Calculations on hexagonal TbCuPb (P6₃mc) with r2SCAN + spin-orbit coupling (remark: The undoped crystal's own electrons and holes change the coefficient by 10 μV/K or more up to 10²⁰ per cm³ at 300 K, up to 10²⁰ at 600 K and up to 10²¹ at 900 K, and the second set's often at heavier doping and lower temperature too. Those values, of which some even have their sign reversed, hang on the overlap, and on giving electrons and holes the same relaxation time. r2SCAN can close a real gap. In the DFT code and without spin-orbit coupling, HSE06 gives these bands no gap) yield an intrinsic electrical conductivity in the a direction divided by the relaxation time at 300 K of 87 ×10¹⁸ per Ω m s, an intrinsic electrical conductivity in the a direction divided by the relaxation time at 600 K of 87 ×10¹⁸ per Ω m s, an intrinsic electrical conductivity in the a direction divided by the relaxation time at 900 K of 87 ×10¹⁸ per Ω m s, a c-axis electrical conductivity per relaxation time σ/τ of the undoped material at 300 K of 30 ×10¹⁸ per Ω m s, a c-axis electrical conductivity per relaxation time σ/τ of the undoped material at 600 K of 32 ×10¹⁸ per Ω m s and a c-axis electrical conductivity per relaxation time σ/τ of the undoped material at 900 K of 34 ×10¹⁸ per Ω m s.
Calculations on monoclinic Y₄C₇ (P2₁/c) with HSE06 + spin-orbit coupling yield an electrical conductivity per relaxation time σ/τ of the undoped material in its most conductive direction at 300 K of 0.0054 ×10¹⁸ per Ω m s, an electrical conductivity per relaxation time σ/τ of the undoped material in its most conductive direction at 600 K of 0.33 ×10¹⁸ per Ω m s, an electrical conductivity per relaxation time σ/τ of the undoped material in its most conductive direction at 900 K of 1.6 ×10¹⁸ per Ω m s, an electrical conductivity divided by relaxation time (undoped, second-best conducting axis, 300 K) of 0.0033 ×10¹⁸ per Ω m s, an electrical conductivity divided by relaxation time (undoped, second-best conducting axis, 600 K) of 0.22 ×10¹⁸ per Ω m s and an electrical conductivity divided by relaxation time (undoped, second-best conducting axis, 900 K) of 1.1 ×10¹⁸ per Ω m s.
Calculations on Li2PdO2 (Immm) with r2SCAN + spin-orbit coupling yield a σ/τ (undoped, 900 K) of 0.0011 ×10¹⁸ per Ω m s.
With r2SCAN + spin-orbit coupling, we obtain for monoclinic La₄N₂Te₂S (C2/m) (remark: The undoped crystal's own electrons and holes change the coefficient by 10 μV/K or more up to 10¹⁹ per cm³ at 900 K, and the second set's often at heavier doping and lower temperature too. Those values hang on the gap, and on giving electrons and holes the same relaxation time. r2SCAN usually makes a gap too narrow. HSE06 gives these bands a gap of 1.10 eV) a σ/τ (undoped, 600 K) of 0.0035 ×10¹⁸ per Ω m s and a σ/τ (undoped, 900 K) of 0.073 ×10¹⁸ per Ω m s.